compound	symmetry	theory	result
YAg(100)/LaOS(110) junction	-	r2SCAN+rVV10	minimum interfacial distance 2.17 Å; interface dipole potential 1.47 eV
TiS2Br2	C2/m	r2SCAN+D3(BJ)	formation enthalpy -1.27 eV per atom
single-layer PtSe2 supported on ZrSiSe	-	r2SCAN+rVV10	unrelaxed interfacial cleavage energy 0.283 J m-2; equilibrium interlayer distance deq 3.35 Å; work function Φ of the contact 4.90 eV; vacuum-level shift ΔE_vac upon sheet adsorption 0.155 eV
W23Sn3Bi3	P4/nmm	r2SCAN+rVV10	net magnetic moment μ 0.00 Bohr magnetons per atom
SrVO3Cl	Pnma	DFT (r2SCAN)	ΔE_hull 0.0 meV/atom; crystal binding energy relative to isolated atoms 5.56 eV per atom; D_calc 3.99 g cm⁻³
Sc4Ru3Rh	I4/mmm	DFT (r2SCAN)	average interband dielectric loss factor ε″ over the 800–2500 nm band 12
GaSb/Ga0.5Al0.5Sb heterostructure grown on InAs(001)	-	HSE06 + SOC	barrier height for electrons going from GaSb to Ga0.5Al0.5Sb 0.346 eV; barrier height for holes going from GaSb to Ga0.5Al0.5Sb 0.221 eV; theoretical band gap Eg of GaSb 0.610 eV; theoretical band gap Eg of Ga0.5Al0.5Sb 1.177 eV
Ta2NbVIr4Ge4	I-42m	DFT (r2SCAN)	formation enthalpy -0.67 eV per atom